DFT results

| compound | symmetry | case | functional | remark | result | experiment |
|---|---|---|---|---|---|---|
| MgZn4Se4Te | Imm2 | (100) surface, 8.2 Å film | LDA | - | surface ionization energy 5.59 eV | - |
| α-quartz GeO₂ | - | Niᵢ diffusion, 2+ charge state, unpaired electrons: 2 | HSE06 | this method missed its lab check | migration barrier (along [0 0 1]) 0.13 eV | - |
| sodium yttrium silver selenide Na₂Y₃AgSe₆ | C2/m, No. 12 | - | r²SCAN+rVV10 | - | volume 24.6 Å³/atom | - |
| La4AsS3 | I4/mmm | - | r²SCAN+rVV10 | - | interband ε2 (0.5 eV) 5.9; interband ε2 (0.75 eV) 1.7; interband ε2 (1 eV) 1.2; interband ε2 (1.25 eV) 1.0; interband ε2 (1.5 eV) 0.92; interband ε2 (2 eV) 1.4 | - |
| strontium tin telluride Sr₃SnTe₄ | P4/mmm, No. 123 | hole transport | r²SCAN with spin–orbit coupling | The undoped crystal's own electrons and holes change the coefficient by 10 μV/K or more up to 10¹⁸ per cm³ at 900 K, and the second set's often at heavier doping and lower temperature too. Those values hang on the gap, and on giving electrons and holes the same relaxation time. r2SCAN usually makes a gap too narrow. HSE06 gives these bands a gap of 1.06 eV | highest power factor over relaxation time (with a coefficient of at least 100 microvolt per K, 300 K) 8.6 ×10¹⁰ W/(m K² s); highest power factor over relaxation time (with a coefficient of at least 100 microvolt per K, 600 K) 16 ×10¹⁰ W/(m K² s) | - |
| indium gallium arsenide InGa₂As₃ | Cc, No. 9 | - | r²SCAN with spin–orbit coupling | The undoped crystal's own electrons and holes change the coefficient by 10 μV/K or more up to 10¹⁸ per cm³ at 900 K, and the second set's often at heavier doping and lower temperature too. Those values hang on the gap, and on giving electrons and holes the same relaxation time. r2SCAN usually makes a gap too narrow. HSE06 gives these bands a gap of 0.91 eV | undoped Seebeck coefficient (300 K) -766 μV/K; undoped Seebeck coefficient (600 K) -364 μV/K; undoped Seebeck coefficient (900 K) -234 μV/K | - |
| yttrium scandium selenide YSc₃Se₆ | P2₁/m, No. 11 | magnesium incorporated on the yttrium sublattice (MgY), at the allowed chemical potentials that minimize its formation energy | r²SCAN with HSE06 band edges | - | formation energy with Fermi level in mid gap 0.62 eV | - |
| Ni(111) grown on In₄Se₃(010) | - | - | r²SCAN+rVV10 | - | shortest distance across 2.32 Å; interface dipole 0.81 eV | - |
| Sc₃NiAu₂ intermetallic | P4/mmm, No. 123 | - | r2SCAN | - | volume 18.1 Å³/atom | - |
| TlNiTcF6 | Imma | - | r²SCAN+U | - | energy above hull 110 meV/atom; density 5.67 g/cm³; formation energy with spin-orbit coupling -2.157 eV/atom | - |
| stannite Cu₂CdGeSe₄ | - | under biaxial strain of +2% in the (001) plane, other dimensions fixed | HSE06 | - | calculated band gap 0.70 eV | unstrained Cu2CdGeSe4 (α, stannite type, I-42m): band gap = 1.2 eV |
| ordered Mg₀.₅Hg₀.₅PbSSe | P2/m, No. 10 | - | MACE-MPA-0 (machine-learned potential) | - | elastic Debye temperature 190.7 K | - |
| sodium aluminum fluoride Na₆AlF₁₂ | R3̄, No. 148 | - | r2SCAN | - | field gradient Vzz (Na) 0.81 ×10²¹ V/m²; field gradient's asymmetry (Na) 0.25; quadrupole coupling size (Na) 2.04 MHz; highest NQR line (Na) 1.03 MHz; field gradient Vzz (Al) 0.50 ×10²¹ V/m²; field gradient's asymmetry (Al) 0.00 | - |
| cesium lutetium magnesium selenide CsLuMgSe₃ | Cmcm, No. 63 | - | r²SCAN+rVV10 | - | electron density of states mass 0.69 m_e; effective density of conduction states at 300 K 1.4e+19 per cm³; distance to the next conduction band 0.30 eV; hole mass 0.96 m_e; hole density of states mass 1.6 m_e; effective density of valence states at 300 K 4.9e+19 per cm³ | - |
| aluminum vanadium oxide AlV₃O₉ | C2/c, No. 15 | oxygen self-interstitial (Oᵢ), at the allowed chemical potentials that minimize its formation energy | r²SCAN with HSE06 band edges | - | formation energy with Fermi level in mid gap 2.32 eV | - |
| Al₃BAs₂P₂ | Fmm2, No. 42 | - | PET-OMat-S (machine-learned potential) | - | volume 19.5 Å³/atom | - |
| lanthanum platinum indium silicide LaPt₂InSi | P4/nmm, No. 129 | - | r2SCAN | - | field gradient Vzz (La) 8.68 ×10²¹ V/m²; field gradient's asymmetry (La) 0.00; quadrupole coupling size (La) 43.2 MHz; highest NQR line (La) 9.26 MHz; field gradient Vzz (In) -5.37 ×10²¹ V/m²; field gradient's asymmetry (In) 0.00 | - |
| single-layer BiOBr/Nb(110) | - | - | r²SCAN+rVV10 with HSE06 band edges | this method failed a lab check: a barrier's change between two contacts, against spectra | hole barrier 3.763 eV | - |
| Ge2SeTe | Cm | +3% biaxial strain in the (001) plane, other dimensions held | SevenNet-0 (machine-learned potential) | - | energy relative to the unstrained cell 8.101 meV/atom; mean in-plane stress, positive in tension 1.503 GPa | - |
| ScAs3O9 | Cc | - | r²SCAN shifted to the HSE06 gap | - | refractive index at 589 nm (along b) 1.72; refractive index at 589 nm (at 48° from c) 1.73; refractive index at 589 nm (at 11° from a) 1.75 | - |
| Hf4InGaC2 | P-6m2 | - | r2SCAN | - | bulk modulus 144 GPa | - |
| gadolinium chloride GdCl₃ | Cmcm, No. 63 | - | r²SCAN+rVV10 shifted to the HSE06 gap | - | onset of direct absorption at 1 per μm 4.84 eV; calculated onset above band gap 0.28 eV; onset of direct absorption at 10 per μm 5.51 eV; direct absorption at 589 nm 0.00 per μm; efficiency of an ideal solar cell 0.5 μm thick by direct absorption 0.0 % | - |
| Mg5In2Sn2 | C2/m | - | r2SCAN | - | electrons per atom (filled shells, Sn 5p) 3.7; band centre from the Fermi level (filled shells, Sn 5p) -2.75 eV | - |
| radium strontium zirconium oxide RaSrZr₂O₆ | P4/mmm, No. 123 | - | r²SCANh | - | energy of formation -3.55 eV/atom | - |
| hafnium iron silicide HfFe₄Si₂ | Pnnm, No. 58 | - | r2SCAN | - | calculated band gap 0.00 eV | - |
| K₂USb₂S₆ | C2/m, No. 12 | - | r²SCAN+rVV10 | - | mean Bader basin volume (K) 21.9 Å³; mean Bader basin volume (U) 19.9 Å³; mean Bader basin volume (Sb) 20.4 Å³; mean Bader basin volume (S) 32.5 Å³ | - |
| Pb₂In₂STe₄ | R3m, No. 160 | - | rVV10 | - | calculated band gap 0.00 eV | - |
| HoMoB4 | Pbam | - | r2SCAN | - | vibrational free energy (50 K) 88 meV/atom; vibrational free energy (100 K) 87 meV/atom; vibrational free energy (200 K) 81 meV/atom; vibrational free energy (298 K) 70 meV/atom; vibrational free energy (600 K) 3 meV/atom; vibrational free energy (1000 K) -138 meV/atom | - |
| iron sulfide FeS | P4/nmm, No. 129 | +2% axial strain in the [100] direction | LDA | - | lowest optical phonon at the zone centre (negative if imaginary) 263.0 cm⁻¹ | - |
| C₉H₂₅NOPbSi₂ | P1̄, No. 2 | - | r²SCAN+rVV10 | - | elastic constant (C44) 3.0 GPa; elastic constant (C55) 4.5 GPa; elastic constant (C66) 4.7 GPa; elastic constant (C14) -1.5 GPa; elastic constant (C15) -0.4 GPa; elastic constant (C16) 0.3 GPa | - |
| MgNiIn₄ intermetallic | Cmcm, No. 63 | - | r²SCAN+rVV10 | - | redness a* less yellowness b* -1.7 | - |
| SrGaTeO₅(001) slab | C2/c, No. 15 | terminated by half a plane of Te, with O beneath | r2SCAN | - | outer atoms move out from slab middle (Te) -0.36 Å | - |